{"formula": "Ti3Ag2Al4", "sg": "P-3m1, trigonal", "xc": "DFT-r2SCAN", "largest local moment [μB]": 0.77, "μ0M [T]": 0.00, "magnitude of the spin polarisation P at the Fermi energy [%]": 0.00, "energy of the lowest non-ferromagnetic order relative to the ferromagnetic state [meV per magnetic atom]": -22}